Computed values

r²SCAN predicts that InRh₂Ta₂Sb (I-42d) has a calculated SOC-corrected minimum direct gap of 0.86 eV.